r2SCAN+rVV10 shifted to the HSE06 gap predicts that RbKNbBr6 (#163) has a refractive index at 589 nm (across c) of 1.85 and a refractive index at 589 nm (along c) of 1.84.

r2SCAN+rVV10 shifted to the HSE06 gap gives RbMgAuSe2 (#67) a refractive index at 589 nm (along a) of 2.39, a refractive index at 589 nm (along b) of 2.38 and a refractive index at 589 nm (along c) of 2.44.

r2SCAN+rVV10 shifted to the HSE06 gap gives C15H12AgN3O3S (P-1) a refractive index at 589 nm (at 39° from b) of 1.74, a refractive index at 589 nm (at 42° from c) of 1.97 and a refractive index at 589 nm (at 35° from a) of 2.11.

r2SCAN shifted to the HSE06 gap predicts that CsYBeF6 (#11) has a refractive index at 589 nm (nearly perpendicular to the bc plane) of 1.49, a refractive index at 589 nm (at 9° from c) of 1.49 and a refractive index at 589 nm (along b) of 1.50.

r2SCAN+rVV10 shifted to the HSE06 gap gives HgCr2O7 (#145) a refractive index at 589 nm (across c) of 2.40 and a refractive index at 589 nm (along c) of 2.36.

r2SCAN shifted to the HSE06 gap gives RbNbF5 (C2/c) a refractive index at 589 nm (along b) of 1.49, a refractive index at 589 nm (along a) of 1.50 and a refractive index at 589 nm (along c) of 3.38.

r2SCAN shifted to the HSE06 gap gives Li4BaB2N4 (P-1) a refractive index at 589 nm (at 43° from c) of 1.96, a refractive index at 589 nm (at 47° from b) of 2.08 and a refractive index at 589 nm (at 43° from b) of 2.09.

r2SCAN shifted to the HSE06 gap gives Na4PdIn3O8 (#12) a refractive index at 589 nm (nearly perpendicular to the ab plane) of 2.02, a refractive index at 589 nm (along b) of 2.19 and a refractive index at 589 nm (at 7° from a) of 2.34.